Computed values

Li2LaNpO6 (space group R-3)
functional: r2SCAN meta-GGA
distance to the next conduction band: 0.83 eV
hole mass: 3.7 m_e
hole density of states mass: 16 m_e
effective density of valence states at 300 K: 1.6e+21 per cm³
distance to the next valence band: 0.00 eV

HoOCl (space group P4/nmm)
functional: r2SCAN meta-GGA
distance to the next conduction band: 0.00 eV
hole mass: 1.6 m_e
hole density of states mass: 4.2 m_e
effective density of valence states at 300 K: 2.2e+20 per cm³